{"formula": "neodymium nitride (100) on top of copper gallium sulfide (101), fit 2", "xc": "r²SCAN+rVV10", "interfacial work of separation [J m⁻²]": 1.05, "shortest nearest-neighbor distance across the interface [Å]": 1.88, "interface dipole [eV]": -1.48}
{"formula": "tantalum carbide (100) on top of Cu2SnTe3(010)", "xc": "r²SCAN+rVV10", "interfacial work of separation [J m⁻²]": 0.654, "shortest nearest-neighbor distance across the interface [Å]": 2.07, "work function of the film minus that of the substrate [eV]": -0.956}
{"formula": "nickel disilicide (111) on top of cobalt disilicide (111), fit 2", "xc": "r²SCAN+rVV10", "interfacial work of separation [J m⁻²]": 2.18, "shortest nearest-neighbor distance across the interface [Å]": 2.26, "work function of the film minus that of the substrate [eV]": -0.641}
{"formula": "Bi2GeTe4(0001) on top of Cd2GeAs4(100)", "xc": "r²SCAN+rVV10", "interfacial work of separation [J m⁻²]": 0.34, "shortest nearest-neighbor distance across the interface [Å]": 2.72}
{"formula": "palladium diselenide (001) on top of barium stannate (100)", "xc": "r²SCAN+rVV10", "interfacial work of separation [J m⁻²]": 0.683, "shortest nearest-neighbor distance across the interface [Å]": 2.80, "interface dipole [eV]": -0.512}
{"formula": "Ti2AlN(0001) on top of SrNbO3(100)", "xc": "r²SCAN+rVV10", "interfacial work of separation [J m⁻²]": 3.02, "shortest nearest-neighbor distance across the interface [Å]": 1.99, "work function of the film minus that of the substrate [eV]": 1.99}
{"formula": "iron platinum (001) on top of zinc chromite (100)", "xc": "r²SCAN+rVV10", "remark": "this method failed a lab check: work of separation", "interfacial work of separation [J m⁻²]": 3.39}
{"formula": "Pt3Te4(0001) on top of vanadium aluminum carbide (0001)", "xc": "r²SCAN+rVV10", "interfacial work of separation [J m⁻²]": 2.57, "shortest nearest-neighbor distance across the interface [Å]": 2.53, "work function of the film minus that of the substrate [eV]": -0.17}
{"formula": "P63/mmc Co(0001) on R-3c AlF3(0001), fit 2", "xc": "r²SCAN+rVV10", "remark": "this method failed a lab check: work of separation", "interfacial work of separation [J m⁻²]": 0.525}
{"formula": "hafnium carbide (100) on top of tantalum ditelluride (20-1)", "xc": "r²SCAN+rVV10", "interfacial work of separation [J m⁻²]": 0.74, "shortest nearest-neighbor distance across the interface [Å]": 2.94, "work function of the film minus that of the substrate [eV]": -0.83}
{"formula": "gallium(II) sulfide (0001) on top of zinc orthostannate (101) [spinel (111)]", "xc": "r²SCAN+rVV10", "interfacial work of separation [J m⁻²]": 0.598, "shortest nearest-neighbor distance across the interface [Å]": 2.23, "interface dipole [eV]": -0.641}
{"formula": "P3121 AlPO4(10-10) on Pca21 ZrO2(210)", "xc": "r²SCAN+rVV10", "interfacial work of separation [J m⁻²]": 1.29, "shortest nearest-neighbor distance across the interface [Å]": 1.70, "interface dipole [eV]": 1.12}